First-principles data

formula; space group; case; theory; remark; result
Co2 Cr1 Fe1; I-4m2; -; DFT (PBEsol); doubtful; lowest zone-center optical phonon frequency (negative if imaginary) 211.8 cm-1
Y2FeSn6; Cmmm; -; DFT (r2SCAN); -; bulk modulus 65 GPa
La1 Mg2 N4 V1; Pmn2_1; 300 K; DFT (r2SCAN); -; "median vg (heat carriers, lowest-κ direction) 2.1 km s⁻¹; median τ of heat-carrying phonons along the direction of lowest κ 28 ps"
C2H8Cl2MnN4O2; Iba2; -; r²SCAN+rVV10; -; "m*_DOS (electrons) 20 m0; electron effective density of states (Nc) at 300 K 2.3e+21 cm⁻³; energy distance to the next-lowest conduction band with the same spin orientation 0.08 eV; valence-band hole effective mass 9.7 m0; hole density-of-states effective mass 13 m0; effective density of states in the valence band at 300 K 1.1e+21 cm⁻³"
Co(0001)/1L ZrS3 contact; -; -; r²SCAN+rVV10 with HSE06 band edges; "the sheet didn't stay whole; this method failed a lab check: a barrier's change between two contacts, against spectra"; "barrier height ΦBn 0.153 eV; barrier height ΦBp 1.87 eV"
Bi4Ta2O11; P-1; (001) surface, ending in half a plane of O over O, from the bulk band edges; hybrid DFT (HSE06); -; CBM depth below vacuum 3.38 eV
As1 P1 Sr2 Zn1(010) surface; Cmc2_1; Sr termination above P; r²SCAN+rVV10; -; "E_CBM − ESS (lowest unoccupied surface state) 0.20 eV; directionally averaged tensile surface stress 0.0 N/m"
Ce2 Ni3 Os1 Si4; P-4m2; -; hybrid DFT (HSE06); -; maximum magnitude of the atomic-sphere moment μ(Ce) 0.94 μB
SrAuZn2Sn; I4mm; -; DFT (r2SCAN); -; "first-neighbor distance r(Au–Zn) 2.61 Å; first-neighbor distance r(Zn–Sn) 2.72 Å; first-neighbor distance r(Sr–Au) 3.46 Å"
Zr(SO4)2; Pnma; -; DFT (r2SCAN); -; "Fröhlich α (electrons) 4.60; electron-polaron binding energy Eb 364 meV; effective LO phonon energy ħω_LO 74 meV"
ordered CuIn0.5Ga0.5S2; I-42m; electrons; HSE06 + SOC; -; "thermopower at 300 K for a doping level of 1e+18 cm⁻³ -272 μV/K; thermopower at 300 K for a doping level of 1e+19 cm⁻³ -107 μV/K; thermopower at 300 K for a doping level of 1e+20 cm⁻³ -29 μV/K"
Mo1 Ru1 V1; P4/nmm; -; DFT (r2SCAN); -; "CIE L* 85; a* coordinate in CIELAB color space 1; CIELAB b* 1; CIE 1976 a,b chroma 1"
Mg1 S3 Zn2; Imm2; S-site vacancy, Wyck. 4d, x/a = 0, y/b = 0.17, z/c = 0.26; r²SCAN with HSE06 band edges; -; PL FWHM (300 K, electron capture, initial charge +1) 0.63 eV
O2 Pb1; I4_1/amd; -3% equibiaxial strain in (100); DFT (r2SCAN); -; lowest zone-center optical phonon frequency (negative if imaginary) 79.16 cm-1
As2 Mg1 Ni7; I4/mmm; -; DFT (r2SCAN); -; "imaginary part of the dielectric constant due to interband transitions at 3 eV 9.9; imaginary part of the dielectric constant due to interband transitions at 5 eV 5.7"
Fe1 Pt12 Ti3; P4/mmm; -; DFT (r2SCAN); -; "Ti 3d orbital occupancy per atom 2.7; occupied Ti 3d band center relative to the Fermi level -3.30 eV; Fe 3d orbital occupancy per atom 6.3; occupied Fe 3d band center relative to the Fermi level -4.42 eV; Pt 5d orbital occupancy per atom 9.0; occupied Pt 5d band center relative to the Fermi level -3.93 eV"
Al1 Co1 Rh1 Zr1; F-43m; -; DFT (r2SCAN); -; "Zr 4d contribution to N(EF) in states per eV per Zr atom 0.33; Co 3d contribution to N(EF) in states per eV per Co atom 0.24; Rh 4d contribution to N(EF) in states per eV per Rh atom 0.29; Al 3p contribution to N(EF) in states per eV per Al atom 0.24"
Au1 Ca3 Zn3; C2/m; -; DFT (r2SCAN); -; "spectral width of the hyperbolic regime 0.00 eV; mean imaginary part of the interband dielectric function from 800 to 2500 nm 37"
ScHf5Zr6; Cmmm; -; DFT (r2SCAN); -; "mean Bader charge on scandium atoms 1.19 e; mean Bader charge on hafnium atoms -0.45 e; mean Bader charge on zirconium atoms 0.18 e"
Pt5Al3; Pbam; Al 2p core level, reference: aluminium, in space group 225; DFT (r2SCAN); -; "BE relative to EF 73.39 eV; chemical shift of the core level 0.69 eV; initial-state CLS 0.20 eV; core-level shift due to final-state effects 0.49 eV"
ordered LiBa0.5Ca0.5P; P-3m1; -; DFT (r2SCAN); -; "298 K rms displacement ⟨u_c²⟩^(1/2) of lithium atoms 0.219 Å; u_rms of Li perpendicular to c at 298 K 0.115 Å; 298 K rms displacement ⟨u_c²⟩^(1/2) of barium atoms 0.105 Å; u_rms of Ba perpendicular to c at 298 K 0.110 Å; 298 K rms displacement ⟨u_c²⟩^(1/2) of calcium atoms 0.101 Å; u_rms of Ca perpendicular to c at 298 K 0.120 Å"
S4 Sn1 U1; C2/m; -; r²SCAN+rVV10 shifted to the HSE06 gap; -; "RI (589 nm, ⊥ bc plane) 2.80; index of refraction for c-polarized light (589 nm) 3.94; real part of the refractive index for E ∥ b at 589 nm 3.92"
Tl3CrSb2Te6; C2/m; -; r²SCAN+rVV10; -; "Tl 6s orbital occupancy per atom 1.9; occupied Tl 6s band center relative to the Fermi level -5.51 eV; Tl 6p orbital occupancy per atom 1.2; Cr 3d orbital occupancy per atom 4.8; occupied Cr 3d band center relative to the Fermi level -2.53 eV; Sb 5s orbital occupancy per atom 1.9"
B4 Mg1; Pnma; -; DFT (r2SCAN); -; "Fröhlich α (electrons) 0.724; electron-polaron binding energy Eb 26 meV; electron polaron mass 0.65 m0; Fröhlich coupling constant α for holes 0.546; Eb (hole polaron) 18 meV; hole polaron effective mass 0.29 m0"
Ag1 Ga1 O5 Se1; C2/c; -; DFT (r2SCAN); -; "C44 17.3 GPa; C55 50.3 GPa; C66 17.5 GPa; C15 3.5 GPa; C25 -5.9 GPa; C35 -28.1 GPa"
Al1 H6 K2 Li1; R-3m; native Al interstitial, μi fixed by the host's decomposition phases; r²SCAN with HSE06 band edges; further charges may be stable; "formation energy at the VBM for charge state +1 1.82 eV; formation energy at the VBM for charge state 0 4.81 eV; formation energy at the VBM for charge state -1 8.13 eV"
Br9 Nb3 Tl2; C2/m; -; r²SCAN+rVV10; -; energy offset between the first and second valence bands 0.82 eV
Rb2SmTbO4; P2/m; -; hybrid DFT (HSE06); 4f levels left out; calculated band gap 4.92 eV
C11H8IN3O; P-1; -; r²SCAN+rVV10; -; "Pugh ratio (K/G) 2.76; compressional wave velocity 3.12 km s⁻¹; shear wave velocity 1.54 km s⁻¹; average sound velocity 1.73 km s⁻¹; Debye temp. 234 K; minimal lattice thermal conductivity (k_min) 0.71 W/(m·K)"
Al2 Nb2 Ti1; P4/mbm; -; DFT (r2SCAN); -; "Ti 3d orbital occupancy per atom 2.7; occupied Ti 3d band center relative to the Fermi level -0.99 eV; Nb 4d orbital occupancy per atom 4.5; occupied Nb 4d band center relative to the Fermi level -1.54 eV; Al 3p orbital occupancy per atom 2.2; occupied Al 3p band center relative to the Fermi level -2.31 eV"
Ba3 O6 W1; Fm-3m; holes; r²SCAN + SOC; -; "thermopower at 600 K for a doping level of 1e+18 cm⁻³ 888 μV/K; thermopower at 600 K for a doping level of 1e+19 cm⁻³ 690 μV/K; thermopower at 600 K for a doping level of 1e+20 cm⁻³ 491 μV/K; thermopower at 600 K for a doping level of 1e+21 cm⁻³ 292 μV/K"
Cr1 Ir3 Y2; R-3m; -; DFT (r2SCAN); -; bulk modulus 174 GPa